r2SCAN with independent particles and r2SCANh's gap, where absorption reaches 1 per μm run on ZnInGaSe₄ (I4̄, no. 82), gap: own, wavelength: 589, thickness: 500 finished: optical absorption edge taken at α = 1 μm⁻¹ = 2.32 eV
r2SCAN+rVV10 with independent particles and HSE06's gap, where absorption reaches 1 per μm run on beta-silver vanadium trioxide (Cm, no. 8) (remark: by direct transitions alone, 0.16 eV above the indirect gap) finished: optical absorption edge taken at α = 1 μm⁻¹ = 2.90 eV